trigonal Mg5Sn(CN2)6 (space group No. 164) by r²SCAN -> unit-cell volume (Z = 1) 277.7 Å³
trigonal Hg3SSeTe (space group No. 156) by PBE -> unit-cell volume 377.4 Å³, number of atoms in the cell 12
tetragonal Rb3KSe2Br12 (space group No. 115) by PBE -> unit-cell volume 632.5 Å³, number of formula units Z 1, volume per atom 35.14 Å³
W7CrN8 (space group P3m1) by SevenNet-l3i5 (machine-learned potential) -> unit-cell volume 160.7 Å³, number of atoms in the cell 16, volume per atom 10.04 Å³
hexagonal In2GaAlSe6 (space group No. 187) by SevenNet-0+D3(BJ) (machine-learned potential) -> unit-cell volume 244.7 Å³, number of formula units Z 1
AgNbO3 (space group P4mm) by vdW-DF3-opt2 -> unit-cell volume 62.94 Å³, number of formula units Z 1
monoclinic Sc3AlIn2N6 (space group No. 12) by LDA -> unit-cell volume 263.3 Å³, number of atoms in the cell 24
hexagonal SnCdTe2 (space group No. 186) by optPBE-vdW -> unit-cell volume 312.5 Å³, number of formula units Z 2
SrTaO3 (space group P4/mbm) by N12 -> unit-cell volume (Z = 2) 128.0 Å³
cubic Ba3CdF8 (space group No. 221) by PBEsol -> unit-cell volume (Z = 1) 210.4 Å³
Zr2PtCo3Si4 (space group P-4m2) by HISS -> unit-cell volume (10 atoms) 135.4 Å³
Sr2PdPtAg2Ge4 (space group C222) by MACE-MPA-0 (machine-learned potential) -> unit-cell volume 422.6 Å³, number of formula units Z 2, volume per atom 21.13 Å³
BaSb4O6 (space group P4/mmm) by vdW-DF3-opt2 -> unit-cell volume (11 atoms) 179.5 Å³
double perovskite LiLa2ReO6 by PBEsol -> unit-cell volume 244.5 Å³, number of atoms in the cell 20
Al2O3 (space group P63/mmc) by r²SCAN -> unit-cell volume 90.29 Å³, number of formula units Z 2
Ti2C (space group P42/mnm) by MACE-MPA-0 (machine-learned potential) -> unit-cell volume (Z = 2) 77.92 Å³, volume per atom 12.99 Å³